formula, space group, functional, remark, result
NaI, Fm-3m, PBEsol, -, cell volume V (8 atoms) 263.2 Å³
orthorhombic ordered Ga0.75Al0.25P0.25As0.75, No. 25, r2SCAN, -, cell volume V 177.1 Å³; number of atoms in the cell 8; volume per atom 22.14 Å³
BaAgPbGa2, Imm2, SevenNet-l3i5 (machine-learned potential), -, cell volume V 266.0 Å³; number of atoms in the cell 10
monoclinic Ca2PtIrO6, No. 14, r2SCAN, -, cell volume V 230.2 Å³; number of atoms in the cell 20; volume per atom 11.51 Å³
tetragonal RuRh2Zn, No. 119, LDA, -, cell volume V 104.7 Å³; number of formula units Z 2
rhombohedral Pb2Zn3F12, No. 148, r2SCAN+rVV10, -, cell volume V (hexagonal axes) 729.8 Å³; number of atoms in the cell 51
cubic Cs2NaTiCl6, No. 225, PET-OMat-S (machine-learned potential), -, cell volume V (40 atoms) 1177 Å³; volume per atom 29.43 Å³
CsAgBrCl, P4/nmm, r2SCAN+rVV10, -, cell volume V 264.8 Å³; number of atoms in the cell 8; volume per atom 33.10 Å³
orthorhombic ZrRuP2, No. 62, r2SCAN+rVV10, -, cell volume V (16 atoms) 253.4 Å³
tetragonal MgTaRuCu, No. 93, PBEsol, -, cell volume V (16 atoms) 240.7 Å³; volume per atom 15.05 Å³
HfTa3O8, Immm, SevenNet-l3i5 (machine-learned potential), -, cell volume V (Z = 2) 293.6 Å³
tetragonal BaCuSn3, No. 107, PBE, -, cell volume V (10 atoms) 275.6 Å³
orthorhombic VO2, No. 62, MACE-MPA-0 (machine-learned potential), doubtful: it relaxed to a cell whose proportions differ from the given one's by over 8%, cell volume V 199.4 Å³; number of formula units Z 4
trigonal Bi7AsSe4, No. 156, GFN1-xTB (tight binding), -, cell volume V (12 atoms) 327.4 Å³
beta-MnO2, -, r2SCAN+rVV10, -, cell volume V 54.60 Å³; number of atoms in the cell 6
trigonal NaLiTiF6, No. 149, HSE06, -, cell volume V (9 atoms) 104.6 Å³; volume per atom 11.62 Å³
Al2TiN3, Cmmm, HSE06, -, cell volume V 208.5 Å³; number of formula units Z 4
Ga4B2As5Sb, P3m1, r2SCAN, -, cell volume V 247.9 Å³; number of formula units Z 1
monoclinic Ni3V3S8, No. 8, r2SCAN, -, cell volume V 439.6 Å³; number of atoms in the cell 28
orthorhombic LaRhGa, No. 38, r2SCAN+SOC, -, cell volume V 135.4 Å³; number of formula units Z 2
monoclinic Cd3(PO4)2, No. 14, r2SCAN+rVV10, -, cell volume V 666.1 Å³; number of formula units Z 4
orthorhombic YZnAl, No. 63, r2SCAN, -, cell volume V 468.2 Å³; number of formula units Z 8
tetragonal Hf2MoCu, No. 123, PET-MAD-S 1.6 (machine-learned potential), -, cell volume V 70.31 Å³; number of atoms in the cell 4
tetragonal Y2Ir2In, No. 127, r2SCAN, -, cell volume V 214.6 Å³; number of atoms in the cell 10; volume per atom 21.46 Å³